Calculated properties

Task: estimate the GGA-PBE result for MnNiB2P2 (space group Pm) (remark: another spin order may be lower).
Answer: total magnetic moment 2.06 μB per formula unit

Q: What does r²SCAN give for radium zirconium titanium oxide (Ra<sub>4</sub>Zr<sub>3</sub>TiO<sub>12</sub>) (space group P4/mmm)?
A: The total spin moment per formula unit is 0.00 μB.

Q: What does BEEF-vdW give for AcCuTeO6 (space group P312) (remark: other calculations of this phase find no net moment)?
A: The net moment is 2.00 μB/formula unit.

Task: estimate the r²SCAN result for IrSbS (space group Pca2<sub>1</sub>).
Answer: total spin moment 0.00 μB/formula unit